First-principles data

La5Si2As2 (space group Cmce) / r2SCAN+rVV10 / average Bader volume of La 24.3 Å3 / average Bader volume of Si 29.8 Å3 / average Bader volume of As 34.0 Å3